Simulation summary

According to r2SCAN+rVV10, AgNbCl6 in C2 (orbitals: Ag Cl Nb) has a share of Nb d at the bottom of a free layer's empty states of 69 %.